## Zn₂Mg₂Y [I4/mmm, #139]
r2SCAN results
energy above hull: 50 meV/atom
cohesive energy: 2.34 eV/atom
states at Fermi level: 0.54 per eV per atom
unenhanced Sommerfeld coefficient: 6.40 mJ/(mol K²)
density: 4.26 g/cm³

## Mg5Au [Cmmm]
r2SCAN results
energy above hull: 78 meV/atom
cohesive energy: 2.21 eV/atom
states at Fermi level: 0.30 per eV per atom
unenhanced Sommerfeld coefficient: 4.20 mJ/(mol K²)
density: 4.39 g/cm³
formation energy with spin-orbit coupling: -0.219 eV/atom

## SnAlPt₂Ca [P4/nmm, #129]
r2SCAN results
energy above hull: 119 meV/atom
cohesive energy: 4.98 eV/atom
states at Fermi level: 0.53 per eV per atom
unenhanced Sommerfeld coefficient: 6.25 mJ/(mol K²)
density: 9.45 g/cm³
formation energy with spin-orbit coupling: -0.903 eV/atom

## Ag₂IrLa₃ [Cmmm, #65]
r2SCAN results
energy above hull: 56 meV/atom
cohesive energy: 4.55 eV/atom
states at Fermi level: 0.83 per eV per atom
unenhanced Sommerfeld coefficient: 11.82 mJ/(mol K²)
density: 8.81 g/cm³
formation energy with spin-orbit coupling: -0.436 eV/atom

## MgGd₂Ge₂ [P4/mbm, #127]
r2SCAN results
energy above hull: 0.0 meV/atom
cohesive energy: 4.34 eV/atom
states at Fermi level: 0.21 per eV per atom
unenhanced Sommerfeld coefficient: 2.40 mJ/(mol K²)
density: 7.01 g/cm³

## Rh5Zn2GeB2 [P4/mbm]
r2SCAN results
energy above hull: 36 meV/atom
cohesive energy: 5.12 eV/atom
states at Fermi level: 0.21 per eV per atom
unenhanced Sommerfeld coefficient: 5.1 mJ/(mol K²)
density: 9.94 g/cm³

## Pt5GeSb [P4/mmm]
r2SCAN results
energy above hull: 56 meV/atom
cohesive energy: 5.25 eV/atom
states at Fermi level: 0.47 per eV per atom
unenhanced Sommerfeld coefficient: 7.70 mJ/(mol K²)
density: 16.74 g/cm³
formation energy with spin-orbit coupling: -0.227 eV/atom

## Sc4CoRh2Ga [R-3m]
r2SCAN results
energy above hull: 55 meV/atom
cohesive energy: 5.07 eV/atom
states at Fermi level: 0.43 per eV per atom
unenhanced Sommerfeld coefficient: 8.00 mJ/(mol K²)
density: 6.29 g/cm³

## NiCaPN [P4/nmm, #129]
r2SCAN results
energy above hull: 0.0 meV/atom
cohesive energy: 4.83 eV/atom
states at Fermi level: 0.37 per eV per atom
unenhanced Sommerfeld coefficient: 3.52 mJ/(mol K²)
density: 4.44 g/cm³

## Ru₂Mg₅Ce [P4₂/ncm, #138]
r2SCAN results
energy above hull: 0.0 meV/atom
cohesive energy: 3.40 eV/atom
states at Fermi level: 0.35 per eV per atom
unenhanced Sommerfeld coefficient: 6.56 mJ/(mol K²)
density: 4.62 g/cm³

## Ga₂TiSc [P4/mmm, #123]
r2SCAN results
energy above hull: 48 meV/atom
cohesive energy: 4.15 eV/atom
states at Fermi level: 0.36 per eV per atom
unenhanced Sommerfeld coefficient: 3.36 mJ/(mol K²)
density: 5.61 g/cm³

## PtIrMo₂ [Pmmm, #47]
r2SCAN results
energy above hull: 29 meV/atom
cohesive energy: 6.33 eV/atom
states at Fermi level: 0.67 per eV per atom
unenhanced Sommerfeld coefficient: 6.36 mJ/(mol K²)
density: 16.07 g/cm³
formation energy with spin-orbit coupling: -0.312 eV/atom

## Co₆MnP₄ [P6̄m2, #187]
r2SCAN results
energy above hull: 8 meV/atom
cohesive energy: 4.61 eV/atom
states at Fermi level: 0.49 per eV per atom
unenhanced Sommerfeld coefficient: 12.6 mJ/(mol K²)
density: 7.30 g/cm³

## Pu₂Cs₂F₇ [Cmmm, #65]
r2SCAN+U results
energy above hull: 62 meV/atom
states at Fermi level: 0.63 per eV per atom
unenhanced Sommerfeld coefficient: 16.3 mJ/(mol K²)
density: 6.22 g/cm³
states at Fermi level with spin-orbit coupling: 0.69 per eV per atom

## BiAu [Cmcm, #63]
r2SCAN results
energy above hull: 12 meV/atom
cohesive energy: 2.85 eV/atom
states at Fermi level: 0.42 per eV per atom
unenhanced Sommerfeld coefficient: 1.98 mJ/(mol K²)
density: 13.86 g/cm³
formation energy with spin-orbit coupling: 0.064 eV/atom

## Mn₄WSc [F4̄3m, #216]
r2SCAN results
energy above hull: 162 meV/atom
cohesive energy: 4.07 eV/atom
states at Fermi level: 0.94 per eV per atom
unenhanced Sommerfeld coefficient: 13.26 mJ/(mol K²)
density: 8.41 g/cm³
formation energy with spin-orbit coupling: 0.087 eV/atom

## In₂Ni [Fm3̄m, #225]
r2SCAN results
energy above hull: 11 meV/atom
cohesive energy: 3.34 eV/atom
states at Fermi level: 0.43 per eV per atom
unenhanced Sommerfeld coefficient: 3.03 mJ/(mol K²)
density: 8.18 g/cm³

## Cu₄Tb₃Ge₄ [Immm, #71]
r2SCAN results
energy above hull: 0.0 meV/atom
states at Fermi level: 0.19 per eV per atom
unenhanced Sommerfeld coefficient: 5.0 mJ/(mol K²)
density: 8.80 g/cm³

## PdRhNiHf [Pmmm, #47]
r2SCAN results
energy above hull: 27 meV/atom
cohesive energy: 5.84 eV/atom
states at Fermi level: 0.59 per eV per atom
unenhanced Sommerfeld coefficient: 5.56 mJ/(mol K²)
density: 12.74 g/cm³
formation energy with spin-orbit coupling: -0.705 eV/atom

## RuFe₃V₄ [P4/mmm, #123]
r2SCAN results
energy above hull: 117 meV/atom
cohesive energy: 4.98 eV/atom
states at Fermi level: 0.90 per eV per atom
unenhanced Sommerfeld coefficient: 16.96 mJ/(mol K²)
density: 7.75 g/cm³

## LiSbPo₂ [C2/c, #15]
r2SCAN+rVV10 results
energy above hull: 45 meV/atom
cohesive energy: 2.67 eV/atom
states at Fermi level: 0.12 per eV per atom
unenhanced Sommerfeld coefficient: 1.16 mJ/(mol K²)
density: 7.37 g/cm³
formation energy with spin-orbit coupling: -0.290 eV/atom

## Au₆SiBi₂ [Fm3̄m, #225]
r2SCAN results
energy above hull: 104 meV/atom
cohesive energy: 3.22 eV/atom
states at Fermi level: 0.37 per eV per atom
unenhanced Sommerfeld coefficient: 7.74 mJ/(mol K²)
density: 14.61 g/cm³
formation energy with spin-orbit coupling: 0.121 eV/atom

## Pt₄Ni₂Fe₃ [C2/m, #12]
r2SCAN results
energy above hull: 34 meV/atom
cohesive energy: 5.38 eV/atom
states at Fermi level: 0.57 per eV per atom
unenhanced Sommerfeld coefficient: 12.06 mJ/(mol K²)
density: 14.67 g/cm³
formation energy with spin-orbit coupling: -0.258 eV/atom

## Pt₄NbMg₃ [P4/mmm, #123]
r2SCAN results
energy above hull: 15 meV/atom
cohesive energy: 5.13 eV/atom
states at Fermi level: 0.36 per eV per atom
unenhanced Sommerfeld coefficient: 6.72 mJ/(mol K²)
density: 12.55 g/cm³
formation energy with spin-orbit coupling: -0.818 eV/atom

## Al₃In₄MgSr₂ [P4̄m2, #115]
r2SCAN results
energy above hull: 31 meV/atom
cohesive energy: 2.92 eV/atom
states at Fermi level: 0.22 per eV per atom
unenhanced Sommerfeld coefficient: 5.1 mJ/(mol K²)
density: 4.77 g/cm³

## CuIrRhMg₃Y₃ [P6̄, #174]
r2SCAN results
energy above hull: 0.0 meV/atom
cohesive energy: 4.30 eV/atom
states at Fermi level: 0.63 per eV per atom
unenhanced Sommerfeld coefficient: 13.32 mJ/(mol K²)
density: 6.23 g/cm³
formation energy with spin-orbit coupling: -0.522 eV/atom

## FrN₄ [P6/mmm, #191]
r2SCAN+rVV10 results
energy above hull: 0.0 meV/atom
states at Fermi level: 0.43 per eV per atom
unenhanced Sommerfeld coefficient: 5.05 mJ/(mol K²)
density: 4.45 g/cm³
formation energy with spin-orbit coupling: -0.209 eV/atom

## InPd₆Sc₅ [Immm, #71]
r2SCAN results
energy above hull: 7 meV/atom
cohesive energy: 4.82 eV/atom
states at Fermi level: 0.56 per eV per atom
unenhanced Sommerfeld coefficient: 16.0 mJ/(mol K²)
density: 7.63 g/cm³

## Y2Ni3Cu [P63/mmc]
r2SCAN results
energy above hull: 25 meV/atom
cohesive energy: 4.67 eV/atom
states at Fermi level: 0.47 per eV per atom
unenhanced Sommerfeld coefficient: 6.72 mJ/(mol K²)
density: 7.46 g/cm³

## Al₅Pt₃Sr₂ [Ibam, #72]
r2SCAN results
energy above hull: 59 meV/atom
cohesive energy: 4.76 eV/atom
states at Fermi level: 0.38 per eV per atom
unenhanced Sommerfeld coefficient: 9.0 mJ/(mol K²)
density: 7.50 g/cm³
formation energy with spin-orbit coupling: -0.887 eV/atom

## Ga₃Ag₄Mg [C2/m, #12]
r2SCAN results
energy above hull: 61 meV/atom
cohesive energy: 2.72 eV/atom
states at Fermi level: 0.28 per eV per atom
unenhanced Sommerfeld coefficient: 5.28 mJ/(mol K²)
density: 8.03 g/cm³

## Ag₆Ca₁₂Sr [Im3̄, #204]
r2SCAN results
energy above hull: 67 meV/atom
cohesive energy: 2.47 eV/atom
states at Fermi level: 0.63 per eV per atom
unenhanced Sommerfeld coefficient: 28.5 mJ/(mol K²)
density: 3.12 g/cm³